{"formula": "TiPt8", "sg": "#139", "xc": "PBEsol+DMFT", "long-time d-shell moment in the paramagnet (maximum over sites) [μ_B]": 0.021, "largest instantaneous d-shell magnetic moment [μ_B]": 1.544}
{"formula": "ZrS3", "sg": "Cmcm", "case": "+0.5% uniaxial strain along [001]", "xc": "HSE06+D3", "computed energy band gap [eV]": 1.91, "measured": "unstrained ZrS3 (monoclinic, P21/m): optical gap = 2.17 eV (single crystal, optical transmission)"}
{"formula": "Nb2PdS6", "sg": "#12", "case": "dilute F substitutional on S", "xc": "r2SCAN+rVV10", "enthalpy of dissolution per solute atom at saturation [eV]": 0.53, "change in volume on solute incorporation [Å³ per solute atom]": -4.0}
{"formula": "Ca3GeN", "sg": "Pm-3m", "case": "(100) surface, ending in CaGe over Ca2N", "xc": "r2SCAN meta-GGA", "E_vac − EF [eV]": 3.38}
{"formula": "Rb2Ag2HfTe4", "sg": "#12", "case": "+2% biaxial strain in the (001) plane", "xc": "SOGGA", "computed energy band gap [eV]": 0.00}
{"formula": "MgMnPt6", "sg": "#123", "xc": "r2SCAN meta-GGA", "shear modulus [GPa]": 89.8, "Young's modulus of elasticity [GPa]": 236, "Poisson ratio": 0.32, "ρ_calc [g/cm3]": 17.2, "K [GPa]": 216, "AU": 0.39}
{"formula": "(110) LiSr2Fe2N3 surface", "sg": "#15", "case": "terminated by FeN over Sr", "xc": "r2SCAN meta-GGA", "vertical relaxation of surface nitrogen (negative towards the centre of the slab) [Å]": -0.28, "vertical relaxation of surface iron (negative towards the centre of the slab) [Å]": -0.25}
{"formula": "ZnPt2Se3", "sg": "#164", "xc": "r2SCAN meta-GGA", "absorption cross section per unit volume of a small sphere in water from 400 to 700 nm [μm²/μm³]": 12, "absorption cross section per unit volume of a small sphere in water from 700 to 1350 nm [μm²/μm³]": 5.2}
{"formula": "LiCaMoF6", "sg": "#102", "xc": "HSE06 hybrid DFT", "largest unsigned sphere-projected magnetic moment among molybdenum sites [μ_B]": 1.76}
{"formula": "platinum ditelluride (PtTe2)", "sg": "#164", "case": "+2.25% shear strain between [1-100] and [11-20]", "xc": "DFT (PBEsol)", "density of electronic states g(E) within roughly 0.2 eV on either side of the Fermi level [states/eV per atom]": 0.419, "average Fermi velocity [10⁵ m/s]": 5.808, "strain energy [meV/atom]": 2.197, "shearing stress (τ) [GPa]": 1.252}
{"formula": "ordered Hf0.75Zr0.25S2", "sg": "#166", "xc": "SevenNet-l3i5+D3(BJ) (machine-learned potential)", "volume [Å³/atom]": 22.2}
{"formula": "NaGaSn2Br6", "sg": "#146", "xc": "HSE06 hybrid DFT", "computed Eg^dir [eV]": 3.07, "computed band gap in the presence of spin-orbit coupling [eV]": 2.81, "computed direct gap Eg,dir with spin-orbit coupling included [eV]": 2.83}